Computed values

r2SCAN meta-GGA predicts that Zn2RhBa3 in Pnma, #62 has a hull distance of 28 meV atom⁻¹, an E_coh per atom of 2.69 eV atom⁻¹, a DOS at the Fermi level of 0.77 per eV per atom, a γ_bare of 10.92 mJ/(mol K²) and a ρ_calc of 5.21 g cm⁻³.
r2SCAN meta-GGA gives ZrScN2 in P4/mmm, #123 a hull distance of 0.0 meV atom⁻¹, an E_coh per atom of 6.93 eV atom⁻¹, a DOS at the Fermi level of 0.21 per eV per atom, a γ_bare of 2.00 mJ/(mol K²) and a ρ_calc of 5.83 g cm⁻³.
r2SCAN meta-GGA gives Tl3Dy5 in P63/mcm, #193 (remark: 4f levels left out) a hull distance of 14 meV atom⁻¹, a DOS at the Fermi level of 1.07 per eV per atom, a γ_bare of 20.16 mJ/(mol K²), a ρ_calc of 10.26 g cm⁻³ and an E_form (SOC) of -0.487 eV atom⁻¹.
r2SCAN meta-GGA gives ZnNbTi in Fmm2, #42 a hull distance of 62 meV atom⁻¹, an E_coh per atom of 4.31 eV atom⁻¹, a DOS at the Fermi level of 0.57 per eV per atom, a γ_bare of 4.02 mJ/(mol K²) and a ρ_calc of 6.95 g cm⁻³.